{"formula": "ordered Si0.5Ge0.5", "sg": "P-6m2", "xc": "PBEsol", "volume of the conventional unit cell (4 atoms) [Å³]": 85.05, "volume per atom [Å³]": 21.26}
{"formula": "CaAg2Sc2V2SiO12", "sg": "I41/acd", "xc": "r2SCAN", "conventional cell volume [Å³]": 1971, "number of formula units Z": 8}
{"formula": "V2NbO7", "sg": "Pa-3", "xc": "r2SCAN", "unit cell volume [Å³]": 668.8, "number of atoms in the cell": 40, "volume per atom [Å³]": 16.72}
{"formula": "AuMgCa2", "sg": "P4/mmm", "xc": "r2SCAN+SOC", "unit cell volume (Z = 1) [Å³]": 108.6}
{"formula": "SnCdP2 chalcopyrite", "xc": "r2SCAN+rVV10", "conventional cell volume [Å³]": 403.2, "number of formula units Z": 4}
{"formula": "Be16Hf6B7", "sg": "Fm-3m", "xc": "r2SCAN", "unit cell volume (116 atoms) [Å³]": 1124}
{"formula": "YLu3As2SbBi", "sg": "Pm", "xc": "PET-OMat-S (machine-learned potential)", "cell volume V (Z = 1) [Å³]": 211.7, "volume per atom [Å³]": 26.46}
{"formula": "HfTi6N7", "sg": "R-3", "xc": "r2SCAN", "unit cell volume (hexagonal axes) [Å³]": 413.3, "number of atoms in the cell": 42}
{"formula": "D8₈ Mn5Si3", "xc": "r2SCAN+rVV10", "conventional cell volume [Å³]": 200.6, "number of atoms in the cell": 16, "volume per atom [Å³]": 12.54}
{"formula": "Zr2CAs", "sg": "P6_3/mmc", "xc": "LAK", "cell volume (8 atoms) [Å³]": 135.5}
{"formula": "α-Cr", "xc": "PBEsol", "remark": "doubtful", "unit cell volume [Å³]": 22.22, "number of atoms in the cell": 2, "volume per atom [Å³]": 11.11}
{"formula": "FeLaPbBaO6", "sg": "P2_1", "xc": "r2SCAN+U", "unit cell volume [Å³]": 278.6, "number of atoms in the cell": 20}
{"formula": "Ni2RuGe3", "sg": "P4/mmm", "xc": "SevenNet-0 (machine-learned potential)", "unit cell volume (6 atoms) [Å³]": 81.54}
{"formula": "AgW", "sg": "Cmmm", "xc": "PBEsol", "cell volume [Å³]": 64.40, "number of atoms in the cell": 4}
{"formula": "Ni3Si2", "sg": "R-3m", "xc": "optPBE-vdW", "unit-cell volume (hexagonal axes, 30 atoms) [Å³]": 376.0}
{"formula": "ScInSe3", "sg": "Cm", "xc": "PBE", "unit-cell volume (20 atoms) [Å³]": 526.6}